{"compound": "Li2SiS3", "space_group": "Cc, no. 9", "method": "DFT (PBEsol)", "static dielectric constant": 7}
{"compound": "wurtzite boron arsenide", "system": "P = 8 GPa", "method": "DFT (PBEsol)", "static dielectric constant": 10}